Computed values

Within r²SCAN+rVV10, Ba2WS5 (space group I4mm, no. 107) is found to have an entropy of lattice vibrations at 50 K of 44.8 J/(mol K), an entropy of lattice vibrations at 100 K of 113.6 J/(mol K), an entropy of lattice vibrations at 200 K of 216.8 J/(mol K), an entropy of lattice vibrations at 298 K of 288.0 J/(mol K), an entropy of lattice vibrations at 600 K of 420.8 J/(mol K) and an entropy of lattice vibrations at 1000 K of 521.6 J/(mol K).